Calculated properties

crystal; symmetry; theory; remark; result
KRu(PO4)2; P-1; r2SCAN; -; "energy above hull 0.0 meV/atom; cohesive energy 5.05 eV/atom; density 3.28 g/cm³"
BaHf0.75Sn0.25O3/LaInO3 on LaInO3(001); -; a dielectric-dependent hybrid with spin–orbit coupling; this method failed a lab check: barrier for electrons; electron barrier from the first layer into the second -0.846 eV
rhombohedral YRuRh2Ga4; R-3m, no. 166; r2SCAN; -; "interband ε2 (3 eV) 12; interband ε2 (5 eV) 7.2"
triclinic BaV8O16; P-1, no. 2; r²SCAN+U; -; "hole mass (at 19° from the normal to the ab plane) 3.8 m_e; hole mass (at 12° from a) 4.0 m_e; hole mass (at 20° from the normal to the ac plane) 15 m_e"
C6H16Cl4N2O4Pd; P-1; r²SCAN+rVV10; -; "energy above hull 107 meV/atom; cohesive energy 4.07 eV/atom; density 1.98 g/cm³"
osmium on top of zirconia; -; r2SCAN; a learned potential made the glass; "work function of the parted electrode 4.885 eV; unrelaxed work of separation 2.543 J/m²"
monoclinic La2N2S; C2/c, no. 15; r²SCAN shifted to the HSE06 gap; -; "refractive index at 589 nm (at 22° from a) 3.00; refractive index at 589 nm (along b) 3.18; refractive index at 589 nm (at 11° from c) 3.22"
Ac3SiS2; Pmma; r2SCAN; -; "density 6.98 g/cm³; energy above competing phases 27 meV/atom; cohesive energy 5.33 eV/atom; states at Fermi level 0.31 per eV per atom"